DFT results

Compound	Space group	Functional	Result
LaGe₅	Immm	r2SCAN	ρλ along the worst axis 18.2 ×10⁻¹⁶ Ω m²
CuFeCrS₄	P4₁22	r2SCAN	ρλ along the worst axis 518 ×10⁻¹⁶ Ω m²
Hf₁₂Al₃Sn	P4/mmm	r2SCAN	ρλ along the worst axis 24.4 ×10⁻¹⁶ Ω m²
Y₇RuS₅	Cmc2₁	r2SCAN	ρλ along the worst axis 132 ×10⁻¹⁶ Ω m²
Mo2Fe	I4/mcm	r2SCAN	ρλ along the worst axis 12.4 ×10⁻¹⁶ Ω m²
Ce5Hf2O12	C2/m	r2SCAN+U	ρλ along the worst axis 322 ×10⁻¹⁶ Ω m²; spin polarization of the current 100 %
TiNi₂Si₃	I4/mmm	r2SCAN	ρλ along the worst axis 49.2 ×10⁻¹⁶ Ω m²
Ni₂Ta₉S₆	P-62m	r2SCAN	ρλ along the worst axis 140 ×10⁻¹⁶ Ω m²
HfIn	P4/mmm	r2SCAN	ρλ along the worst axis 15.7 ×10⁻¹⁶ Ω m²
GdPaRh₂	P2₁/m	r2SCAN	ρλ along the worst axis 22.7 ×10⁻¹⁶ Ω m²
Pt₂CuZn₆	C2/m	r2SCAN	ρλ along the worst axis 13.3 ×10⁻¹⁶ Ω m²
Ta₂Ni₉Ge	P4/mmm	r2SCAN	ρλ along the worst axis 54.7 ×10⁻¹⁶ Ω m²; spin polarization of the current 8 %
RhTi3Te6	R-3	r2SCAN	ρλ along the worst axis 32.6 ×10⁻¹⁶ Ω m²
BaNiGe₃	Cmcm	r2SCAN	ρλ along the worst axis 27.3 ×10⁻¹⁶ Ω m²
NiRh₄CuGa₂	P4/mmm	r2SCAN	ρλ along the worst axis 14.6 ×10⁻¹⁶ Ω m²; spin polarization of the current 43 %
Nb₂PtSn	P4/mmm	r2SCAN	ρλ along the worst axis 20.4 ×10⁻¹⁶ Ω m²